Calculated properties

formula, symmetry, theory, "volume of the unit cell (hexagonal axes, 42 atoms) [Å³]", volume per atom [Å³]
In7P2Sb5, R3m, PET-MAD-S 1.6+D3(BJ) (machine-learned potential), 1330, 31.66